{"compound": "AgO3Ti", "space_group": "P-1, triclinic", "method": "DFT-r2SCAN", "electron effective mass at 3° from the a axis [mₑ]": 0.94, "effective mass m_n* for electrons 8° away from [011] [mₑ]": 8.4}
{"compound": "SeTeZn2", "space_group": "R3m, rhombohedral", "system": "Te vacancy defect (Vac_Te)", "method": "DFT-HSE06", "charge-state transition level (2+/0) referenced to the VBM [eV]": 0.67, "charge-state transition level (2+/0) under the CBM [eV]": 0.88}
{"compound": "AuHf3In2", "space_group": "P4/mmm, tetragonal", "method": "DFT-r2SCAN", "width of the hyperbolic region [eV]": 0.00, "average interband ε₂ between 800 and 2500 nm": 39}
{"compound": "AsBiO6Sr", "space_group": "P312, trigonal", "system": "biaxial ε_∥ = +2.4%, (0001) plane", "method": "DFT-HSE06", "calculated E_gap [eV]": 2.89}
{"compound": "AsCdMgSb3Si2", "space_group": "P1, triclinic", "method": "DFT-HSE06", "average volume per atom [Å³ per atom]": 28.4}
{"compound": "Na3O6PtZn2", "space_group": "C2/m, monoclinic", "method": "DFT-HSE06", "calculated bandgap E_g for a single spin orientation [eV]": 4.26}
{"compound": "O6PtSr3Zn", "space_group": "R-3c, rhombohedral", "system": "Zn vacancy defect (Vac_Zn)", "method": "r2SCAN with HSE06 band edges", "remark": "further charges may be stable", "charge-state transition level (−/2−) referenced to the VBM [eV]": 1.42, "charge-state transition level (−/2−) under the CBM [eV]": 2.98}
{"compound": "epsilon-Cu15Si4", "method": "DFT-r2SCAN", "net spin moment [Bohr magnetons per atom]": 0.00}
{"compound": "N2O3Zr3", "space_group": "Cmcm, orthorhombic", "system": "Dy at the Zr position (Dy_Zr), crystallographic site 4c, frac. coords. [0, 0.19, 0.25]", "method": "r2SCAN with HSE06 band edges", "remark": "further charges may be stable; 4f levels left out", "charge-state transition level (0/−) referenced to the VBM [eV]": 0.45, "charge-state transition level (0/−) under the CBM [eV]": 3.63}
{"compound": "TaAsTe", "space_group": "Immm", "system": "(011) surface", "method": "r2SCAN+rVV10", "E_vac − E_F [eV]": 4.95}
{"compound": "GaMg4Zn", "space_group": "P4/mmm, tetragonal", "method": "DFT-PBEsol", "compression modulus [GPa]": 44}
{"compound": "Nb4SeS7", "space_group": "P-3m1", "method": "r2SCAN+rVV10", "shear modulus G [GPa]": 31, "Young's modulus (Y) [GPa]": 77}
{"compound": "OPb2SnSr", "space_group": "P4/mmm, tetragonal", "method": "MACE-MPA-0 (machine-learned potential)", "E_f [eV per atom]": -0.85}
{"compound": "Be8Na5O11Rb", "space_group": "P-1, triclinic", "method": "DFT-HSE06", "calculated E_gap [eV]": 5.54}
{"compound": "AgCdCuS4Si", "space_group": "I-4, tetragonal", "system": "In at the Cd position (In_Cd)", "method": "DFT-HSE06", "charge-state transition level (+/0) referenced to the VBM [eV]": 1.60, "charge-state transition level (+/0) under the CBM [eV]": 0.52, "charge-state transition level (0/−) referenced to the VBM [eV]": 1.67, "charge-state transition level (0/−) under the CBM [eV]": 0.45}
{"compound": "BiFr2H6Rb", "space_group": "Fm-3m, cubic", "method": "HSE12", "conduction-band effective mass [mₑ]": 0.47}
{"compound": "GaIrMnRh", "space_group": "F-43m, cubic", "method": "DFT-r2SCAN", "unscreened Drude ħω_p [eV]": 4.25, "first (lowest) plasmon energy [eV]": 19.91, "solar absorptance at zero transmittance [%]": 47, "light transmittance τ_v of a 10 nm layer [%]": 22, "average interband ε₂ between 800 and 2500 nm": 25}
{"compound": "NiSbZr2", "space_group": "P2_1/m, monoclinic", "method": "DFT-r2SCAN", "magnitude of the spin contribution to the nickel magnetic moment in the presence of SOC [μ_B]": 0.17}
{"compound": "PdPtTi2Zn4", "space_group": "P-4m2, tetragonal", "method": "DFT-r2SCAN", "unscreened Drude ħω_p [eV]": 2.72, "lowest unscreened intraband plasma energy over electric-field directions [eV]": 2.62, "first (lowest) plasmon energy [eV]": 14.26, "plasmonic FOM (−Re ε/Im ε) at 633 nm": 0.06, "solar absorptance at zero transmittance [%]": 46, "light transmittance τ_v of a 10 nm layer [%]": 29}
{"compound": "Sc4RhIr2Ga", "space_group": "R-3m", "method": "DFT-r2SCAN", "remark": "metallic, and in good metals electrons carry most of the heat", "B/G ratio": 2.40, "longitudinal sound velocity [km/s]": 5.02, "speed of sound (transverse waves) [km/s]": 2.60, "mean sound speed [km/s]": 2.91, "Debye temp. [K]": 336, "amorphous limit of the lattice thermal conductivity [W/m-K]": 0.86}
{"compound": "Cu3IrY4", "space_group": "Pmm2, orthorhombic", "method": "DFT-r2SCAN", "d_NN(Cu–Cu) [Å]": 2.60, "shortest Ir–Cu bond length [Å]": 2.69, "shortest Y–Cu bond length [Å]": 2.86, "shortest Y–Ir bond length [Å]": 2.86}
{"compound": "hexagonal BN(0001) covered by olivine-type Ca2GeO4(100)", "method": "r2SCAN+rVV10", "work of separation (WoS) [J/m²]": 0.386, "d_min (film–substrate) [Å]": 2.83, "interfacial dipole [eV]": 0.0347}
{"compound": "Na2Cr2TiS6", "space_group": "C2/m", "system": "at 600 K", "method": "DFT-r2SCAN", "a-axis κ_ph within one 100 nm crystallite [W/m-K]": 2.0, "lattice thermal conductivity κ_L of an individual 100 nm crystallite along the b axis [W/m-K]": 1.8, "intragrain lattice thermal conductivity along c for a grain size of 100 nm [W/m-K]": 0.77}
{"compound": "Al2Co4Ir", "space_group": "R3m, rhombohedral", "method": "MACE-MPA-0 (machine-learned potential)", "elastic stiffness c44 [GPa]": 75.97, "Poisson's ratio (Hill)": 0.301, "polycrystalline longitudinal sound velocity [km/s]": 5.629, "aggregate shear-wave velocity V_S [km/s]": 3.002, "θ_D^el [K]": 430.1}